MgNb2O6 [C2/m, monoclinic]; r2SCAN; magnetic moment per formula unit 0.00 μB
CeRh2Sn2 [P4/nmm, tetragonal]; r2SCAN+SOC (remark: other calculations of this phase find no net moment); total magnetic moment 0.93 μB/formula unit
Pd4Te [Fdd2, orthorhombic]; r2SCAN; magnetic moment 0.00 μB/formula unit
MgMnO6Ti2 [R3, rhombohedral]; r2SCAN; net moment per formula unit 0.00 μB
Cl2CuH4O2 [C2/m, monoclinic]; PBEsol (remark: not the ground state); total spin moment 1.00 μB/formula unit
AsIrO5 [C2/c, monoclinic]; r2SCAN+rVV10; total magnetic moment per formula unit 0.00 μ_B
CLu3O2 [C2/c, monoclinic]; r2SCAN; total spin moment per formula unit 0.00 μB
C2Hf3Hg2N2Zr2 [R-3m, rhombohedral]; PBEsol; total magnetic moment 0.00 μB per formula unit
Au2Br4Zn [Ima2, orthorhombic]; r2SCAN; total magnetic moment per formula unit 0.00 μB
chalcopyrite MgP2Sn; r2SCAN; net magnetic moment 0.00 μB/formula unit
Ba2Mn3ZnP4 [C222]; r2SCAN; total magnetic moment per formula unit 5.0 μ_B
Fe2IKO6 [R3, rhombohedral]; LDA+U; magnetic moment 0.00 μB per formula unit